IrPtCu₂Al₈ (C222, #21) by PBE → unit cell volume 372.9 Å³, number of formula units Z 2